Simulation summary

- TlIn3Br4 (Pmm2): optB86b-vdW formation energy -0.7 eV/atom
- C15 CaPt2 (Fd-3m): DFT-r2SCAN formation energy -1.0 eV/atom
- defect chalcopyrite HgAl2S4: r2SCAN+D4 formation energy -1.0 eV/atom
- matlockite-type SrBrF: vdW-DF3-opt2 formation energy -3.2 eV/atom